We ran r2SCAN on orthorhombic Mo8Co3Ir5 (Fmm2, orthorhombic) and found that its unit cell volume is 900.9 Å³ and its number of atoms in the cell is 64. We ran r2SCAN on tetragonal AgCuIn2S4 (I-4, tetragonal) and found that its unit cell volume is 365.4 Å³ and its number of formula units Z is 2. We ran PBE on orthorhombic InGaAl2As2Sb2 (Fmm2, orthorhombic) and found that its conventional cell volume is 898.6 Å³, its number of formula units Z is 4 and its volume per atom is 28.08 Å³. When orthorhombic MgTi3Ir2NiIn2 (Amm2, orthorhombic) is calculated with r2SCAN, the volume of the unit cell is 292.9 Å³, the number of atoms in the cell is 18 and the volume per atom is 16.27 Å³. When rhombohedral Sb2TeSe2 (R-3m, rhombohedral) is calculated with r²SCAN+rVV10, the conventional cell volume (hexagonal axes) is 434.1 Å³ and the number of atoms in the cell is 15. When orthorhombic CaMgSi (Pnma, orthorhombic) is calculated with r2SCAN, the unit-cell volume is 272.5 Å³ and the number of formula units Z is 4. When Zr4MoC4 (I4/m) is calculated with MACE-MPA-0 (machine-learned potential), the unit cell volume is 247.7 Å³ and the number of formula units Z is 2. When cubic RuAu3 (Pm-3m, cubic) is calculated with r2SCAN, the unit cell volume is 66.17 Å³, the number of formula units Z is 1 and the volume per atom is 16.54 Å³. When monoclinic Rb2CaZn2Se3S (Cm, monoclinic) is calculated with r2SCAN, the unit cell volume (Z = 2) is 494.1 Å³ and the volume per atom is 27.45 Å³. We ran SevenNet-0 (machine-learned potential) on VSn2 (I4/mcm) and found that its conventional cell volume is 246.2 Å³ and its number of formula units Z is 4. When orthorhombic WPt6Cu5 (Cmmm, orthorhombic) is calculated with r2SCAN, the conventional cell volume (Z = 2) is 331.7 Å³ and the volume per atom is 13.82 Å³. When monoclinic Ca6FeN5 (C2, monoclinic) is calculated with r2SCAN, the cell volume V (24 atoms) is 398.2 Å³. When rhombohedral YPd3Al9 (R32, rhombohedral) is calculated with r2SCAN, the volume of the unit cell (hexagonal axes) is 1367 Å³ and the number of atoms in the cell is 78. We ran HSE06 on orthorhombic MgHg3S3Te (Pmn21, orthorhombic) and found that its volume of the unit cell is 436.7 Å³ and its number of formula units Z is 2. We ran HISS+SOC on cubic HfTaV4 (F-43m, cubic) and found that its volume of the conventional unit cell is 364.3 Å³, its number of formula units Z is 4 and its volume per atom is 15.18 Å³. When tetragonal AlPt (P4/mmm, tetragonal) is calculated with PBEsol, the volume of the unit cell is 28.66 Å³ and the number of formula units Z is 1. We ran PBE on tetragonal TlCdF3 (I4/mcm, tetragonal) and found that its cell volume V is 356.8 Å³, its number of atoms in the cell is 20 and its volume per atom is 17.84 Å³. When hexagonal RbPb2PBr2 (P-6m2, hexagonal) is calculated with r2SCAN, the volume of the conventional unit cell is 195.9 Å³, the number of formula units Z is 1 and the volume per atom is 32.64 Å³. When orthorhombic CaZnS2 (Pmmn, orthorhombic) is calculated with MACE-MPA-0 (machine-learned potential), the unit cell volume (8 atoms) is 159.8 Å³ and the volume per atom is 19.98 Å³. When orthorhombic Ga4Al2P4S3 (Pmn21, orthorhombic) is calculated with r²SCANh, the conventional cell volume (Z = 2) is 546.5 Å³. When LuAuSn (F-43m) is calculated with PBE, the unit-cell volume (Z = 4) is 295.2 Å³. We ran r2SCAN on rhombohedral PtGeO2 (R-3m, rhombohedral) and found that its volume of the conventional unit cell (hexagonal axes) is 147.3 Å³ and its number of formula units Z is 3. We ran r2SCAN on tetragonal Co7NiPt2 (P4/mmm, tetragonal) and found that its unit-cell volume is 119.2 Å³ and its number of atoms in the cell is 10. We ran r2SCAN on tetragonal In (I4/mmm, tetragonal) and found that its unit-cell volume is 52.54 Å³ and its number of atoms in the cell is 2.